Simulation summary

Compound & Space group & Functional & Result \\
\hline
monolayer MoSi2N4 on Cr(110) & - & r2SCAN+rVV10 & unrelaxed work of separation 0.901 J/m²; spacing 2.20 Å; work function of the contact 5.066 eV; change of vacuum level on adding the sheet -1.578 eV \\
Ga₂HfNi₄Sc & P6̄m2 & r2SCAN & nearest neighbours (Ni–Ga) 2.41 Å; nearest neighbours (Hf–Ni) 2.64 Å; nearest neighbours (Sc–Ni) 2.71 Å \\